DFT results

Calculations on Ba2YCoO5 (P2_1/c) with r2SCAN+U yield an elastic constant (C44) of 50.6 GPa, an elastic constant (C55) of 29.7 GPa, an elastic constant (C66) of 40.7 GPa, an elastic constant (C15) of 27.9 GPa, an elastic constant (C25) of 7.1 GPa and an elastic constant (C35) of 10.2 GPa.